DFT results

MnCoBr4 (space group C2/m, No. 12) by r2SCAN+U+rVV10 -> electric field gradient Vzz at Co 8.09 ×10²¹ V/m², η of the EFG at Co 0.10, Co NQCC (absolute value) 82.1 MHz, highest-frequency Co NQR line 17.6 MHz, electric field gradient Vzz at Mn 0.53 ×10²¹ V/m², η of the EFG at Mn 0.68
ScMgPt2Ga4 (space group Amm2) by r2SCAN -> electric field gradient Vzz at Sc 4.61 ×10²¹ V/m², η of the EFG at Sc 0.94, Sc NQCC (absolute value) 24.5 MHz, highest-frequency Sc NQR line 4.75 MHz, electric field gradient Vzz at Mg 1.73 ×10²¹ V/m², η of the EFG at Mg 0.92
C14H14Cl2N2O4Pt (space group C2/c, No. 15) by r2SCAN+rVV10 -> electric field gradient Vzz at N -3.61 ×10²¹ V/m², η of the EFG at N 0.19, N NQCC (absolute value) 1.78 MHz, highest-frequency N NQR line 1.42 MHz, electric field gradient Vzz at Cl 20.0 ×10²¹ V/m², η of the EFG at Cl 0.11
TiLiKF6 (space group P312, No. 149) by r2SCAN -> electric field gradient Vzz at K -1.57 ×10²¹ V/m², η of the EFG at K 0.00, K NQCC (absolute value) 2.29 MHz, highest-frequency K NQR line 1.14 MHz, electric field gradient Vzz at Li -0.027 ×10²¹ V/m², η of the EFG at Li 0.00
Rh3ZrSc2 (space group P4/mmm, No. 123) by r2SCAN -> electric field gradient Vzz at Sc -0.19 ×10²¹ V/m², η of the EFG at Sc 0.00, Sc NQCC (absolute value) 1.02 MHz, highest-frequency Sc NQR line 0.219 MHz, electric field gradient Vzz at Zr 0.55 ×10²¹ V/m², η of the EFG at Zr 0.00
AuBaSe2 (space group P4mm, No. 99) by r2SCAN+rVV10 -> electric field gradient Vzz at Ba -3.49 ×10²¹ V/m², η of the EFG at Ba 0.00, Ba NQCC (absolute value) 19.9 MHz, highest-frequency Ba NQR line 9.95 MHz, electric field gradient Vzz at Se 46.0 ×10²¹ V/m², η of the EFG at Se 0.23
Al2Pd8Ni (space group Immm, No. 71) by r2SCAN -> electric field gradient Vzz at Ni -4.89 ×10²¹ V/m², η of the EFG at Ni 0.24, Ni NQCC (absolute value) 19.1 MHz, highest-frequency Ni NQR line 9.67 MHz, electric field gradient Vzz at Al 0.37 ×10²¹ V/m², η of the EFG at Al 0.90
NpMgCa2O6 (space group P2_1/c, No. 14) by r2SCAN+U -> electric field gradient Vzz at Ca -2.43 ×10²¹ V/m², η of the EFG at Ca 0.51, Ca NQCC (absolute value) 2.40 MHz, highest-frequency Ca NQR line 0.501 MHz, electric field gradient Vzz at Mg 0.28 ×10²¹ V/m², η of the EFG at Mg 0.40
IrRuSrGe2 (space group I-4m2, No. 119) by r2SCAN -> electric field gradient Vzz at Ge 7.90 ×10²¹ V/m², η of the EFG at Ge 0.28, Ge NQCC (absolute value) 37.4 MHz, highest-frequency Ge NQR line 6.20 MHz
Tl3Sc3HfSe8 (space group R-3m) by r2SCAN+rVV10 -> electric field gradient Vzz at Hf -1.48 ×10²¹ V/m², η of the EFG at Hf 0.00, Hf NQCC (absolute value) 120 MHz, highest-frequency Hf NQR line 25.8 MHz
GaIn3La12 (space group P4/mmm, No. 123) by r2SCAN -> electric field gradient Vzz at Ga -1.03 ×10²¹ V/m², η of the EFG at Ga 0.00, Ga NQCC (absolute value) 4.25 MHz, highest-frequency Ga NQR line 2.12 MHz
Ga2ZnAu3 (space group Pmmn, No. 59) by r2SCAN -> electric field gradient Vzz at Zn -5.57 ×10²¹ V/m², η of the EFG at Zn 0.03, Zn NQCC (absolute value) 16.4 MHz, highest-frequency Zn NQR line 4.93 MHz, electric field gradient Vzz at Ga -8.23 ×10²¹ V/m², η of the EFG at Ga 0.03
HfFe4Zn (space group F-43m) by r2SCAN -> electric field gradient Vzz at Hf 0.00 ×10²¹ V/m², electric field gradient Vzz at Fe -7.91 ×10²¹ V/m², η of the EFG at Fe 0.00, electric field gradient Vzz at Zn 0.00 ×10²¹ V/m²
Y4Ni4Ga (space group C2/m) by r2SCAN -> electric field gradient Vzz at Ga 5.51 ×10²¹ V/m², η of the EFG at Ga 0.73, Ga NQCC (absolute value) 22.8 MHz, highest-frequency Ga NQR line 12.4 MHz
MgCd(NO2)4·2H2O (space group C2/c, No. 15) by r2SCAN -> electric field gradient Vzz at Mg -1.71 ×10²¹ V/m², η of the EFG at Mg 0.14, Mg NQCC (absolute value) 8.21 MHz, highest-frequency Mg NQR line 2.45 MHz, electric field gradient Vzz at Cd -6.12 ×10²¹ V/m², η of the EFG at Cd 0.08
Rh6Zn5In (space group Immm) by r2SCAN -> electric field gradient Vzz at In -0.56 ×10²¹ V/m², η of the EFG at In 0.66, In NQCC (absolute value) 10.4 MHz, highest-frequency In NQR line 1.67 MHz
PtV3Nb2 (space group P6_3/mmc, No. 194) by r2SCAN -> electric field gradient Vzz at Nb -1.07 ×10²¹ V/m², η of the EFG at Nb 0.00, Nb NQCC (absolute value) 8.28 MHz, highest-frequency Nb NQR line 1.38 MHz, electric field gradient Vzz at V -2.47 ×10²¹ V/m², η of the EFG at V 0.43
Ba2Ga5Al3 (space group P-4m2) by r2SCAN -> electric field gradient Vzz at Ba 3.38 ×10²¹ V/m², η of the EFG at Ba 0.24, Ba NQCC (absolute value) 19.3 MHz, highest-frequency Ba NQR line 9.74 MHz
SnMn5Cl12 (space group C2/m, No. 12) by r2SCAN+U+rVV10 -> electric field gradient Vzz at Sn 3.24 ×10²¹ V/m², η of the EFG at Sn 0.01
Au3NiAs8 (space group R-3, No. 148) by r2SCAN -> electric field gradient Vzz at Ni -1.43 ×10²¹ V/m², η of the EFG at Ni 0.00, Ni NQCC (absolute value) 5.59 MHz, highest-frequency Ni NQR line 2.80 MHz
NiGeTe (space group Pmn2_1, No. 31) by r2SCAN -> electric field gradient Vzz at Ni -1.12 ×10²¹ V/m², η of the EFG at Ni 0.42, Ni NQCC (absolute value) 4.41 MHz, highest-frequency Ni NQR line 2.27 MHz, electric field gradient Vzz at Ge 10.4 ×10²¹ V/m², η of the EFG at Ge 0.59
potassium cuprate(III) (KCuO2) (space group Cmcm, No. 63) by r2SCAN -> electric field gradient Vzz at K 1.01 ×10²¹ V/m², η of the EFG at K 0.01, K NQCC (absolute value) 1.47 MHz, highest-frequency K NQR line 0.737 MHz, electric field gradient Vzz at Cu -10.9 ×10²¹ V/m², η of the EFG at Cu 0.19
RuNiTa6 (space group Pm-3, No. 200) by r2SCAN -> electric field gradient Vzz at Ta 24.0 ×10²¹ V/m², η of the EFG at Ta 0.70, Ta NQCC (absolute value) 1837 MHz, highest-frequency Ta NQR line 373 MHz, electric field gradient Vzz at Ni 0.00 ×10²¹ V/m², electric field gradient Vzz at Ru 0.00 ×10²¹ V/m²
La(NO3)3 (space group P21/c) by r2SCAN+rVV10 -> electric field gradient Vzz at La -5.14 ×10²¹ V/m², η of the EFG at La 0.88, La NQCC (absolute value) 25.6 MHz, highest-frequency La NQR line 5.02 MHz
TlFeP2O8 (space group C2/m, No. 12) by r2SCAN+U -> electric field gradient Vzz at Tl -29.7 ×10²¹ V/m², η of the EFG at Tl 0.68, electric field gradient Vzz at Fe -8.05 ×10²¹ V/m², η of the EFG at Fe 0.04, electric field gradient Vzz at P -1.08 ×10²¹ V/m², η of the EFG at P 0.24
Hg6As2Br2Cl (space group P-1, No. 2) by r2SCAN+rVV10 -> electric field gradient Vzz at As 3.97 ×10²¹ V/m², η of the EFG at As 0.78, As NQCC (absolute value) 29.8 MHz, highest-frequency As NQR line 16.4 MHz, electric field gradient Vzz at Br 33.3 ×10²¹ V/m², η of the EFG at Br 0.20
BaSrPdCu (space group R3m) by r2SCAN+rVV10 -> electric field gradient Vzz at Ba -5.69 ×10²¹ V/m², η of the EFG at Ba 0.00, Ba NQCC (absolute value) 32.5 MHz, highest-frequency Ba NQR line 16.2 MHz, electric field gradient Vzz at Sr -0.74 ×10²¹ V/m², η of the EFG at Sr 0.00
Sr4Pd3Si (space group Pmm2) by r2SCAN -> electric field gradient Vzz at Si 0.94 ×10²¹ V/m², η of the EFG at Si 0.08
TcTl2F6 (space group P-3m1, No. 164) by r2SCAN -> electric field gradient Vzz at Tl 0.49 ×10²¹ V/m², η of the EFG at Tl 0.01, electric field gradient Vzz at Tc 1.73 ×10²¹ V/m², η of the EFG at Tc 0.00, Tc NQCC (absolute value) 5.41 MHz, highest-frequency Tc NQR line 0.902 MHz
Ba2CsBr5 (space group P2_1/c, No. 14) by r2SCAN+rVV10 -> electric field gradient Vzz at Cs 4.35 ×10²¹ V/m², η of the EFG at Cs 0.32, Cs NQCC (absolute value) 0.361 MHz, highest-frequency Cs NQR line 0.077 MHz
Bi2CeLi3S6 (space group C2/m, No. 12) by r2SCAN -> electric field gradient Vzz at Bi 1.24 ×10²¹ V/m², η of the EFG at Bi 0.47, Bi NQCC (absolute value) 12.7 MHz, highest-frequency Bi NQR line 2.08 MHz
Ca2Pd3GeSi4 (space group P-4m2) by r2SCAN -> electric field gradient Vzz at Ca 1.80 ×10²¹ V/m², η of the EFG at Ca 0.41, Ca NQCC (absolute value) 1.77 MHz, highest-frequency Ca NQR line 0.374 MHz, electric field gradient Vzz at Ge -8.55 ×10²¹ V/m², η of the EFG at Ge 0.00